- In₂AlAs₃ (indium aluminum arsenide) (C2): HSE06 cell volume V 634.8 Å³, number of formula units Z 4
- RhNbO₄ (rhodium niobium oxide) (Cmm2): r²SCAN cell volume V (Z = 2) 134.4 Å³
- HfZr₃Ti₂N₄ (hafnium zirconium titanium nitride) (Cm): r²SCAN cell volume V 267.6 Å³, number of formula units Z 2, volume per atom 13.38 Å³
- Sr₂Pd₂Zn₃ intermetallic (C2/m): r²SCAN cell volume V (14 atoms) 305.2 Å³
- C₆H₁₂Cl₂CuN₄O₄ (P2₁/c): r2SCAN+rVV10 cell volume V (Z = 2) 566.1 Å³, volume per atom 9.760 Å³
- BaPbCu2Se2F2 (P4mm): SevenNet-l3i5 (machine-learned potential) cell volume V (8 atoms) 159.0 Å³
- SnSiGe4N8 (Pm): PBEsol cell volume V 176.1 Å³, number of atoms in the cell 14, volume per atom 12.58 Å³
- BaIr₂Tl₅ intermetallic (Immm): PBEsol cell volume V 401.3 Å³, number of formula units Z 2